{"compound": "KP", "space_group": "P212121, no. 19", "method": "AMSET without the carriers' screening of phonons (r²SCAN's bands fitted to HSE06's, with spin-orbit coupling)", "hole mobility at 600 K (AMSET) [cm²/Vs]": 2, "AMSET-calculated p-type power factor maximized over carrier concentration at 600 K [μW/(cm K²)]": 3.4, "Seebeck coefficient calculated with AMSET at 600 K and a hole concentration of 10¹⁹ cm⁻³ [uV/K]": 458, "peak p-type ZT at 600 K with an assumed lattice thermal conductivity": 0.16, "hole drift mobility along the second-best axis at T = 600 K from AMSET [cm²/Vs]": 1, "intrinsic hole–polar-phonon scattering rate at 600 K [per ps]": 500.9}
{"compound": "Cd2NiO4", "space_group": "P4122", "system": "temperature: 600, bands: hse06, carriers: holes, doping: 19", "method": "AMSET without the carriers' screening of phonons (r²SCAN's bands fitted to HSE06's, with spin-orbit coupling)", "hole mobility at 600 K (AMSET) [cm²/Vs]": 1, "hole drift mobility along the second-best axis at T = 600 K from AMSET [cm²/Vs]": 1, "ratio of POP to total scattering rate for holes in the pristine crystal at T = 600 K [%]": 99, "intrinsic hole–polar-phonon scattering rate at 600 K [per ps]": 332.3, "AMSET carrier mobility at a p-type doping level of 10¹⁹ cm⁻³ and T = 600 K [cm²/Vs]": 1, "AMSET electrical conductivity at 600 K for a hole concentration of 10¹⁹ cm⁻³ [S/cm]": 1}